DFT results

compound; symmetry; functional; result
orthorhombic C3Te2; Cmce; optPBE-vdW; "unit-cell volume 554.7 Å³; number of formula units Z 4; volume per atom 27.73 Å³"
rhombohedral magnesium cadmium zinc telluride MgCd2Zn2Te5; R3m; MACE-MPA-0 (machine-learned potential); "unit cell volume (hexagonal axes) 1006 Å³; number of formula units Z 3"
monoclinic AuCl2IK2Rb2; P2/m; rev-vdW-DF2; "unit cell volume 309.9 Å³; number of atoms in the cell 8"
PtCo3Ge2Si2; Amm2; MACE-MPA-0 (machine-learned potential); "unit-cell volume (16 atoms) 205.6 Å³; volume per atom 12.85 Å³"
orthorhombic hafnium tantalum germanide HfTaGe; Pnma; MACE-MPA-0 (machine-learned potential); "unit-cell volume (12 atoms) 215.6 Å³; volume per atom 17.97 Å³"
tetragonal Cl4Na10O3; I4/mmm; r²SCAN; conventional cell volume (34 atoms) 631.7 Å³
elpasolite Cs2NaYF6; Fm-3m; GGA-PBE; volume of the conventional unit cell (40 atoms) 776.0 Å³
monoclinic FeMoPSb; Pm; PET-OMat-S (machine-learned potential); "conventional cell volume 126.1 Å³; number of formula units Z 2"
MgMn2NbO6; P1; GGA-PBEsol; "volume of the unit cell 106.6 Å³; number of atoms in the cell 10; volume per atom 10.66 Å³"
orthorhombic lithium tantalum niobium oxide Li2TaNbO6; Amm2; PET-OMat-S (machine-learned potential); "cell volume 288.0 Å³; number of formula units Z 2"
ZrTi2SiO8; P-1; SevenNet-0 (machine-learned potential); cell volume V (Z = 1) 127.4 Å³
Cu6VWSe8; F-43m; r²SCAN; volume of the conventional unit cell (64 atoms) 1418 Å³
triclinic C6H10Br2HgN2S4; P-1; PET-MAD-S 1.6+D3(BJ) (machine-learned potential); unit cell volume (50 atoms) 700.2 Å³
monoclinic yttrium copper selenide Y2CuSe4; P21/m; r²SCAN; unit cell volume (Z = 2) 314.7 Å³
orthorhombic rubidium zinc phosphide RbZn2P3; Imm2; r²SCAN; unit-cell volume (12 atoms) 275.8 Å³
tetragonal AgO2TeTl5; P4/mmm; MACE-MPA-0 (machine-learned potential); "volume of the unit cell 276.9 Å³; number of formula units Z 1; volume per atom 30.77 Å³"